DFT results

## post-perovskite diiron trioxide (No. 63), (011) face, outermost layer O, subsurface O and O, from the bulk band edges
HSE06 results
surface electron affinity (EA): 5.32 eV
observed: Fe2O3 (α, R-3c): surface electron affinity 4.5 eV

## Ga<sub>2</sub>Zn<sub>3</sub>CdAg<sub>2</sub>S<sub>8</sub> (No. 1), Cd<sub>Zn</sub> defect, 1a site (0.49, 0.83, 0.76), most favorable growth conditions for the defect
r²SCAN with HSE06 band edges results
formation energy (charge 0, Fermi level at VBM): -0.02 eV